Simulation summary

BaAlGeF (P4/nmm), (100) surface, ending in BaAlGeF over BaAlGeF / r2SCAN / work function Φ: 3.1 eV